Calculated properties

formula & space group & system & theory & remark & result \\
\hline
rock-salt titanium carbide & No. 225 & diffusion of the In_{Ti}-Vac_{Ti} complex & r²SCAN & The search reached its limit of time before it had tried every likely hop, so a lower path is likelier than usual; The C atoms round a vacancy of Ti can bond to each other in many ways, of which a search meets only some & three-dimensional migration energy 5.81 eV; maximum E_saddle among steps that move the dopant 5.63 eV \\
Ni5Rh4Ir & No. 12 & 193Ir Mössbauer spectroscopy & r²SCAN & - & Ir Mössbauer isomer shift with respect to iridium metal 0.81 mm/s \\
Ga4Al2Sn & P-1 & - & r²SCAN & - & avg. Bader charge (Ga) -0.34 e; avg. Bader charge (Al) 0.61 e; avg. Bader charge (Sn) 0.12 e \\
Li4MoO5 & No. 2 & - & r²SCAN & - & molybdenum 4d occupation number per atom 3.4; centroid of the occupied Mo 4d PDOS (E_VBM = 0) -4.21 eV; oxygen 2p occupation number per atom 5.0; centroid of the occupied O 2p PDOS (E_VBM = 0) -2.01 eV \\